First-principles data

Sc₆Co₅Ni (Cmmm) | DFT-r2SCAN | bulk modulus 102 GPa
BaPd2F11 (I4/mcm) | DFT-r2SCAN | bulk resistivity times mean free path along the axis where the product is largest 283 ×10⁻¹⁶ Ω m² | charge-current spin polarization Pj -100 %
Y₄AuSe₂S (P2/m) | DFT-r2SCAN | volume-normalised absorption cross-section of a small spherical particle in water over 400–700 nm 27 μm²/μm³ | volume-normalised absorption cross-section of a small spherical particle in water over 700–1350 nm 11 μm²/μm³
P42/mnm RuO2(101) on C2/c CaGa4O7(100) | r2SCAN+rVV10 (remark: this method failed a lab check: work of separation) | work of separation W_sep 1.98 J m⁻²
Y₂Ta₄Al₃C₃ (C2/c) | DFT-r2SCAN | C 2p orbital occupancy per atom 3.2 | centre of gravity of the occupied C 2p states with respect to the Fermi energy -4.18 eV
Mg3MoN4 (P63mc), (11-20) surface | DFT-r2SCAN | surface energy σ 1.3 J m⁻²
orthorhombic dimolybdenum carbide | DFT-r2SCAN | Drude plasma frequency 4.53 eV | rms Fermi velocity ⟨v_F²⟩^(1/2) 4.29 ×10⁵ m/s | ρ0 × λ 11.1 ×10⁻¹⁶ Ω m² | lowest plasma frequency ωp 4.07 eV | largest principal plasma frequency 4.85 eV | best-axis ρλ 9.64 ×10⁻¹⁶ Ω m²
K₂O(110) (Fm-3m) contacted by Hf₃AlN(010) (Cmcm) | r2SCAN+rVV10 with HSE06 band edges (remark: this method failed a lab check: a barrier's change between two metals on one substrate) | Ec − EF at the interface 0.390 eV | EF − Ev at the interface 2.83 eV
C15 NbCo₂ (Fd-3m), T = 300 K | DFT-r2SCAN (remark: metallic, and in good metals electrons carry most of the heat; the lattice part leaves out scattering by electrons, so may be too high) | phononic part of the thermal conductivity 18 W/m-K | lattice contribution to thermal conductivity in the isotopically pure limit 18 W/m-K | phonon thermal conductivity for a grain size of 100 nm 13 W/m-K | lattice thermal diffusivity 6.0 mm²/s | CV per unit volume 2.96 MJ/(m³ K) | anharmonic linewidth/frequency (heat-capacity-weighted, %) 0.46
In₂Se₂S (I4₁md), n-type carriers | r2SCAN with spin–orbit coupling | highest power factor normalised by the relaxation time at 300 K 2.0 ×10¹⁰ W/(m K² s) | highest power factor normalised by the relaxation time at 600 K 5.3 ×10¹⁰ W/(m K² s) | highest power factor normalised by the relaxation time at 900 K 9.3 ×10¹⁰ W/(m K² s)
La₄Ni₂C₅ (Pmm2) | DFT-r2SCAN | main component Vzz of the EFG tensor at Ni 5.88 ×10²¹ V/m² | (Vxx − Vyy)/Vzz at the Ni site 0.26 | Ni quadrupolar coupling magnitude 23.0 MHz | highest ν_NQR(Ni) 11.6 MHz
AgGaP₂S₆ (C2) | r2SCAN+rVV10 | sliding energy barrier 1.15 meV/Å^2
CsSmSiS₄ (P2₁2₁2₁) | r2SCAN+rVV10 | C11 48.2 GPa | C12 15.5 GPa | C13 12.1 GPa | C22 67.0 GPa | C23 11.7 GPa | C33 49.5 GPa
MgGe(BO3)2 (R-3) | DFT-r2SCAN | theoretical Kane energy at the minimum direct band gap 2.35 eV
SrPd₄O₈ (R-3m), T = 300 K | DFT-r2SCAN | v_median of heat carriers along the axis of smallest κ 1.8 km s⁻¹ | median lifetime of the phonons responsible for heat conduction along the hardest heat-flow direction 21 ps
Pa3Rh3Sb4 (I-43d), Sb vacancy | r2SCAN with HSE06 band edges | unpaired electron number in the q = +2 state 1
Hf₂ZnAl₅ (Pbam) | DFT-r2SCAN | Bader partial charge averaged over Hf sites 0.78 e | Bader partial charge averaged over Zn sites -0.75 e | Bader partial charge averaged over Al sites -0.16 e
Rb₂HgSnTe₄ (I-42m) | perturbation theory (r2SCAN) | electronic dielectric constant supplied to AMSET 7.1
CeCrGe₃ (P6₃/mmc) | DFT-r2SCAN | Bader partial charge averaged over Ce sites 1.48 e | Bader partial charge averaged over Cr sites 0.68 e | Bader partial charge averaged over Ge sites -0.72 e
Pna21 MgGeN2(010) on I41/amd TiO2(112) | r2SCAN+rVV10 | work of separation W_sep 2.17 J m⁻² | shortest interatomic distance across the interface 1.78 Å | dipole-induced potential shift at the interface -1.66 eV
VNi₅Pt₆ (Cmmm) | DFT-r2SCAN | main component Vzz of the EFG tensor at V 1.40 ×10²¹ V/m² | (Vxx − Vyy)/Vzz at the V site 0.52 | V quadrupolar coupling magnitude 1.76 MHz | highest ν_NQR(V) 0.366 MHz
YPd₄Sn₆ (I-42m) | DFT-r2SCAN | volume-normalised absorption cross-section of a small spherical particle in water over 400–700 nm 15 μm²/μm³ | volume-normalised absorption cross-section of a small spherical particle in water over 700–1350 nm 5.7 μm²/μm³
Ti₂Cd (I4/mmm), at the lattice parameters of Ti₂Zn | LDA+SOC | lowest Γ-point phonon frequency excluding acoustic modes (imaginary reported as negative) 187.7 cm-1
Nb₃Co₂Cu (P-3m1), [11-20] axis strained uniaxially by -1% | DFT-r2SCAN | theoretical energy gap 0.0 eV